Simulation summary

We ran r2SCAN meta-GGA on LiCo5S8 [F-43m] and found that its free-carrier plasma energy without interband screening is 1.58 eV, its lowest volume plasmon energy E<sub>p</sub> is 21.73 eV, its solar absorptance at zero transmittance is 61 %, its visible light transmission (VLT) through a 10 nm film is 38 % and its avg. Im ε<sub>inter</sub> for λ from 800 to 2500 nm is 14.

We ran r2SCAN meta-GGA on Mg<sub>3</sub>W<sub>2</sub>Al<sub>18</sub> [Fd-3m, cubic] and found that its free-carrier plasma energy without interband screening is 2.15 eV, its lowest volume plasmon energy E<sub>p</sub> is 16.75 eV, its localised surface plasmon Q factor (−ε<sub>1</sub>/ε<sub>2</sub>) for 633 nm light is 0.16, its solar absorptance at zero transmittance is 33 %, its visible light transmission (VLT) through a 10 nm film is 11 % and its avg. Im ε<sub>inter</sub> for λ from 800 to 2500 nm is 65.